Simulation summary

Task: estimate the r²SCAN+rVV10 result for ordered ZnTe0.5Se0.5 (Cm) (remark: without LO-TO splitting).
Answer: highest phonon wavenumber at q = 0 (without LO–TO splitting) 215 cm^-1

Q: What does r²SCAN+rVV10 give for Al2Te2Se (Imm2) (remark: without LO-TO splitting)?
A: The highest phonon wavenumber at q = 0 (without LO–TO splitting) is 399 cm^-1.

Task: estimate the PBEsol result for Ru2CoAl4 (R-3m) (+2% uniaxial strain along [11-20]) (remark: without LO-TO splitting).
Answer: highest phonon wavenumber at q = 0 (without LO–TO splitting) 356 cm^-1

Task: estimate the MACE-MPA-0 (machine-learned potential) result for Mg2NbZn3 (P4/mmm) (remark: doubtful: it relaxed to a cell whose proportions differ from the given one's by over 8%; without LO-TO splitting).
Answer: highest phonon wavenumber at q = 0 (without LO–TO splitting) 216 cm^-1